Calculated properties

r2SCAN gives triclinic ZnSnF4 in P-1 a unit cell volume (Z = 2) of 163.6 Å³.